First-principles data

Th2N2Te3 (No. 71) by r²SCAN+rVV10 -> conventional cell volume 359.8 Å³, number of formula units Z 2
ZrAl8C7 (No. 166) by r2SCAN -> conventional cell volume (hexagonal axes) 559.7 Å³, number of formula units Z 3
UMnIrSn (No. 216) by r2SCAN -> conventional cell volume 309.4 Å³, number of atoms in the cell 16, volume per atom 19.34 Å³
Hg3SbF6 (No. 164) by r²SCAN+rVV10 -> conventional cell volume 194.0 Å³, number of formula units Z 1
Sn3Si5 (No. 38) by LDA -> conventional cell volume 384.8 Å³, number of atoms in the cell 16
KInS3 (No. 36) by PET-OMAD-S (machine-learned potential) -> conventional cell volume (Z = 4) 496.1 Å³, volume per atom 24.81 Å³
CsBa6Ru2Ir3O18 (C2/m) by r²SCAN+rVV10 -> conventional cell volume 944.4 Å³, number of atoms in the cell 60
PbMg2F6 (P4/mmm) by HSE06 -> conventional cell volume 124.6 Å³, number of atoms in the cell 9